Simulation summary

When tetragonal Sc$_{5}$PdIn$_{4}$ in P4/mmm is calculated with r2SCAN, the energy above the hull (EAH) is 31 meV atom⁻¹, the energy of cohesion is 4.00 eV per atom, the density of states at the Fermi level is 0.58 per eV per atom, the unenhanced Sommerfeld coefficient γ is 13.7 mJ/(mol K²) and the calculated density is 6.11 g/cc.